- CsSnGaCl6 (space group P312): r2SCAN conventional cell volume 313.8 Å³, number of atoms in the cell 9